Computed values

When Al<sub>3</sub>AuCaGe<sub>2</sub>La<sub>2</sub> (Amm2, orthorhombic) is calculated with PET-OMat-S (machine-learned potential), the lowest ω<sub>opt</sub>(Γ) (< 0 if imaginary) is 68.61 cm⁻¹.